According to r2SCAN+rVV10, RuRhBiO$_6$ [#5] has a formation energy of -1.14 eV per atom.
According to r2SCAN+U, Cs2KCuF6 [Fm-3m] has a net magnetic moment of 0.00 μB per atom.